Calculated properties

V2RhIr (Cmmm, #65); DFT (r2SCAN); energy above the convex hull: 39 meV per atom; cohesive energy: 5.97 eV per atom; total density of states (TDOS) at EF: 0.86 per eV per atom; bare Sommerfeld coefficient: 8.08 mJ/(mol K²); ρ: 12.11 g cm⁻³; energy of formation including the spin-orbit interaction: -0.492 eV per atom
Hf3Te4S2 (P3m1); r2SCAN+rVV10; energy above the convex hull: 23 meV per atom; cohesive energy: 5.26 eV per atom; total density of states (TDOS) at EF: 0.11 per eV per atom; bare Sommerfeld coefficient: 2.43 mJ/(mol K²); ρ: 7.34 g cm⁻³; energy of formation including the spin-orbit interaction: -1.229 eV per atom
Sc6SiSe5 (C2/m); DFT (r2SCAN); energy above the convex hull: 0.0 meV per atom; cohesive energy: 5.16 eV per atom; total density of states (TDOS) at EF: 0.50 per eV per atom; bare Sommerfeld coefficient: 14.3 mJ/(mol K²); ρ: 4.67 g cm⁻³
Sr2CaAlSi2 (Ibam, #72); DFT (r2SCAN); energy above the convex hull: 122 meV per atom; cohesive energy: 3.50 eV per atom; total density of states (TDOS) at EF: 0.40 per eV per atom; bare Sommerfeld coefficient: 5.58 mJ/(mol K²); ρ: 2.90 g cm⁻³
SnTa3Se6 (P63/mcm); DFT (r2SCAN); energy above the convex hull: 7 meV per atom; cohesive energy: 5.08 eV per atom; total density of states (TDOS) at EF: 0.30 per eV per atom; bare Sommerfeld coefficient: 7.1 mJ/(mol K²); ρ: 7.88 g cm⁻³; energy of formation including the spin-orbit interaction: -0.840 eV per atom
Ti3MoZn2 (Cmmm); DFT (r2SCAN); energy above the convex hull: 2 meV per atom; cohesive energy: 4.00 eV per atom; total density of states (TDOS) at EF: 0.96 per eV per atom; bare Sommerfeld coefficient: 13.62 mJ/(mol K²); ρ: 6.61 g cm⁻³
BiCuSe3 (C2/m, #12); r2SCAN+rVV10; energy above the convex hull: 137 meV per atom; cohesive energy: 3.12 eV per atom; total density of states (TDOS) at EF: 0.31 per eV per atom; bare Sommerfeld coefficient: 3.65 mJ/(mol K²); ρ: 6.35 g cm⁻³; energy of formation including the spin-orbit interaction: -0.122 eV per atom
Y2MgAg (Fm-3m); DFT (r2SCAN); energy above the convex hull: 62 meV per atom; cohesive energy: 3.36 eV per atom; total density of states (TDOS) at EF: 0.93 per eV per atom; bare Sommerfeld coefficient: 8.72 mJ/(mol K²); ρ: 5.02 g cm⁻³
TiTa3W4 (Immm); DFT (r2SCAN); energy above the convex hull: 66 meV per atom; cohesive energy: 7.59 eV per atom; total density of states (TDOS) at EF: 0.92 per eV per atom; bare Sommerfeld coefficient: 17.28 mJ/(mol K²); ρ: 16.55 g cm⁻³; energy of formation including the spin-orbit interaction: -0.030 eV per atom
La2Ni2SbAs (P-6m2); DFT (r2SCAN); energy above the convex hull: 71 meV per atom; cohesive energy: 4.82 eV per atom; total density of states (TDOS) at EF: 0.38 per eV per atom; bare Sommerfeld coefficient: 5.40 mJ/(mol K²); ρ: 7.36 g cm⁻³; energy of formation including the spin-orbit interaction: -1.054 eV per atom
Ca3Pd3Al (Cmcm); DFT (r2SCAN); energy above the convex hull: 16 meV per atom; cohesive energy: 3.90 eV per atom; total density of states (TDOS) at EF: 0.45 per eV per atom; bare Sommerfeld coefficient: 7.42 mJ/(mol K²); ρ: 4.96 g cm⁻³
Ti4GeBi2 (I4/mcm, #140); DFT (r2SCAN); energy above the convex hull: 16 meV per atom; cohesive energy: 4.31 eV per atom; total density of states (TDOS) at EF: 0.89 per eV per atom; bare Sommerfeld coefficient: 14.63 mJ/(mol K²); ρ: 8.14 g cm⁻³; energy of formation including the spin-orbit interaction: -0.402 eV per atom
LaPt4Ag (F-43m, #216); DFT (r2SCAN); energy above the convex hull: 0.0 meV per atom; cohesive energy: 5.71 eV per atom; total density of states (TDOS) at EF: 0.87 per eV per atom; bare Sommerfeld coefficient: 12.36 mJ/(mol K²); ρ: 15.32 g cm⁻³; energy of formation including the spin-orbit interaction: -0.764 eV per atom
BaY2In3 (P4/mmm, #123); DFT (r2SCAN); energy above the convex hull: 31 meV per atom; cohesive energy: 3.49 eV per atom; total density of states (TDOS) at EF: 0.63 per eV per atom; bare Sommerfeld coefficient: 8.82 mJ/(mol K²); ρ: 6.08 g cm⁻³
Tl2AgCuF8 (P-1, #2); DFT (r2SCAN); energy above the convex hull: 70 meV per atom; cohesive energy: 3.27 eV per atom; total density of states (TDOS) at EF: 0.13 per eV per atom; bare Sommerfeld coefficient: 3.8 mJ/(mol K²); ρ: 7.08 g cm⁻³; energy of formation including the spin-orbit interaction: -1.745 eV per atom
La5Pt6 (Cmmm, #65); DFT (r2SCAN); energy above the convex hull: 14 meV per atom; cohesive energy: 6.12 eV per atom; total density of states (TDOS) at EF: 0.66 per eV per atom; bare Sommerfeld coefficient: 17.1 mJ/(mol K²); ρ: 11.37 g cm⁻³; energy of formation including the spin-orbit interaction: -1.187 eV per atom
La2Mg16Sn (R3m, #160); DFT (r2SCAN); energy above the convex hull: 31 meV per atom; cohesive energy: 2.15 eV per atom; total density of states (TDOS) at EF: 0.31 per eV per atom; bare Sommerfeld coefficient: 14.1 mJ/(mol K²); ρ: 2.79 g cm⁻³; energy of formation including the spin-orbit interaction: -0.128 eV per atom
Y2Ge (Cmcm); DFT (r2SCAN); energy above the convex hull: 77 meV per atom; cohesive energy: 4.79 eV per atom; total density of states (TDOS) at EF: 0.27 per eV per atom; bare Sommerfeld coefficient: 1.89 mJ/(mol K²); ρ: 5.21 g cm⁻³
Fe5Si3 (I4/mcm, #140); DFT (r2SCAN); energy above the convex hull: 9 meV per atom; cohesive energy: 4.90 eV per atom; total density of states (TDOS) at EF: 0.37 per eV per atom; bare Sommerfeld coefficient: 7.04 mJ/(mol K²); ρ: 6.67 g cm⁻³ [experiment: Fe5Si3 (hexagonal, P63/mcm): density = 6.55 g/cm³]
CaRu3O12 (R3c, #161); DFT (r2SCAN); energy above the convex hull: 134 meV per atom; cohesive energy: 4.47 eV per atom; total density of states (TDOS) at EF: 0.49 per eV per atom; bare Sommerfeld coefficient: 18.6 mJ/(mol K²); ρ: 2.98 g cm⁻³
BaMgCuGe2 (I-4m2, #119); DFT (r2SCAN); energy above the convex hull: 55 meV per atom; cohesive energy: 3.50 eV per atom; total density of states (TDOS) at EF: 0.28 per eV per atom; bare Sommerfeld coefficient: 3.30 mJ/(mol K²); ρ: 5.55 g cm⁻³
La4Rh2Cu (Cm, #8); DFT (r2SCAN); energy above the convex hull: 47 meV per atom; cohesive energy: 4.87 eV per atom; total density of states (TDOS) at EF: 0.74 per eV per atom; bare Sommerfeld coefficient: 12.18 mJ/(mol K²); ρ: 7.11 g cm⁻³
YbOsF6 (Fm-3m, #225); DFT (r2SCAN); energy above the convex hull: 155 meV per atom; cohesive energy: 4.70 eV per atom; total density of states (TDOS) at EF: 0.76 per eV per atom; bare Sommerfeld coefficient: 14.32 mJ/(mol K²); ρ: 5.45 g cm⁻³; energy of formation including the spin-orbit interaction: -2.794 eV per atom
PdPt3Se8 (R-3m, #166); r2SCAN+rVV10; energy above the convex hull: 18 meV per atom; cohesive energy: 4.10 eV per atom; total density of states (TDOS) at EF: 0.06 per eV per atom; bare Sommerfeld coefficient: 1.8 mJ/(mol K²); ρ: 8.12 g cm⁻³; energy of formation including the spin-orbit interaction: -0.389 eV per atom